DFT results

Ge2Ga2O5 (P-3m1) | DFT (LDA) | unit cell volume (Z = 1): 102.6 Å³ | volume per atom: 11.39 Å³
NbRh8 (I4/mmm) | r²SCAN+rVV10 | unit cell volume (Z = 2): 251.3 Å³ | volume per atom: 13.96 Å³
TiCrC (P4/nmm) | DFT (r2SCAN) | conventional cell volume (Z = 2): 64.90 Å³ | volume per atom: 10.82 Å³
ordered In0.25Ga0.75P0.75As0.25 (R3m) | DFT (r2SCAN) | unit cell volume (hexagonal axes): 532.4 Å³ | number of atoms in the cell: 24 | volume per atom: 22.18 Å³
Ti6Zn2C (P-62m) | GAM | unit-cell volume: 135.3 Å³ | number of formula units Z: 1
Tl4BS3Br (Cm) | DFT-PBEsol | unit cell volume (18 atoms): 484.6 Å³
CsIF6 (R-3m) | SevenNet-0 (machine-learned potential) | unit cell volume (hexagonal axes): 573.8 Å³ | number of formula units Z: 3 | volume per atom: 23.91 Å³
TlSe-type TlInTe2 | DFT (r2SCAN) | volume of the unit cell (Z = 4): 545.8 Å³
SnSiO3 (Cm) | DFT-PBEsol | conventional cell volume: 265.4 Å³ | number of atoms in the cell: 20 | volume per atom: 13.27 Å³
Pb2LaTaO6 (C2/m) | DFT-PBE | volume of the conventional unit cell (20 atoms): 318.1 Å³
Na6GaF12 (R-3) | DFT (r2SCAN) | volume of the conventional unit cell (hexagonal axes): 742.7 Å³ | number of atoms in the cell: 57
TaCr2C2N (Amm2) | rMS-RPBEl | unit cell volume: 110.5 Å³ | number of atoms in the cell: 12